{"formula": "Al1 O4 W1", "sg": "P-1, triclinic", "xc": "DFT-HSE06", "conventional cell volume [Å³]": 117.2, "number of atoms in the cell": 12, "volume per atom [Å³]": 9.770}
{"formula": "F6 Hg1 Ni1 Rb1", "sg": "F-43m, cubic", "xc": "r2SCAN+U", "conventional cell volume (Z = 4) [Å³]": 569.9}
{"formula": "Au4 Mn2 Ni3", "sg": "C2/m, monoclinic", "xc": "PET-OMat-S (machine-learned potential)", "cell volume V [Å³]": 263.6, "number of atoms in the cell": 18}
{"formula": "Mg1 O1", "sg": "P42/mnm, tetragonal", "xc": "PET-MAD-S 1.6 (machine-learned potential)", "volume of the conventional unit cell [Å³]": 98.91, "number of atoms in the cell": 8, "volume per atom [Å³]": 12.36}
{"formula": "Cl4 Mo1 O1 Tl1", "sg": "C2, monoclinic", "xc": "DFT (LDA)", "remark": "doubtful", "conventional cell volume (Z = 2) [Å³]": 291.9, "volume per atom [Å³]": 20.85}
{"formula": "cubic Laves phase LaAl2", "sg": "Fd-3m", "xc": "DFT-PBEsol", "unit cell volume (24 atoms) [Å³]": 524.0}
{"formula": "Cd1 Hg4 Se5", "sg": "I-4m2, tetragonal", "xc": "MACE-MPA-0+D3(BJ) (machine-learned potential)", "volume of the unit cell (20 atoms) [Å³]": 591.5, "volume per atom [Å³]": 29.58}
{"formula": "Nb1 Pd1 Pt1", "sg": "Pmmm, orthorhombic", "xc": "DFT-r2SCAN", "cell volume V [Å³]": 94.14, "number of formula units Z": 2, "volume per atom [Å³]": 15.69}